{"compound": "BaSn2S5", "space_group": "Pccn", "method": "r2SCAN+rVV10", "convex hull distance ΔE_hull [meV atom⁻¹]": 6, "cohesive energy of the solid [eV atom⁻¹]": 4.11, "ρ [g/cm^3]": 4.39, "formation energy with SOC [eV atom⁻¹]": -1.044, "expt.": "BaSn2S5 (orthorhombic): density = 4.407 g/cm³ (single crystal, X-ray diffraction)"}
{"compound": "CrWO4", "space_group": "Cmmm", "method": "r2SCAN+U", "convex hull distance ΔE_hull [meV atom⁻¹]": 0.0, "ρ [g/cm^3]": 7.76}